vacancy-ordered double perovskite Rb2PdCl6 [Fm-3m] / r2SCAN+rVV10 / rms displacement along one axis at 298 K (Rb) 0.153 Å / rms displacement along one axis at 298 K (Pd) 0.111 Å / rms displacement along one axis at 298 K (Cl) 0.148 Å
Ti7Co3 [P6_3mc, no. 186] / r²SCAN / mean Bader basin volume (Ti) 12.7 Å³ / mean Bader basin volume (Co) 21.0 Å³
Nb2PtN [Cmcm, no. 63] / r²SCAN / volume 14 Å³/atom
AgZr4Se8 [R-3m, no. 166] / r2SCAN+rVV10 / formation energy -1.4 eV/atom